1. Y2FeGa (No. 123): r²SCAN states at the Fermi level per eV per atom of its element (Y 4d) 0.59, states at the Fermi level per eV per atom of its element (Fe 3d) 1.33, states at the Fermi level per eV per atom of its element (Ga 4s) 0.022, states at the Fermi level per eV per atom of its element (Ga 4p) 0.39
2. Nb2S3 (No. 12): r²SCAN states at the Fermi level per eV per atom of its element (Nb 4d) 0.69, states at the Fermi level per eV per atom of its element (S 3p) 0.12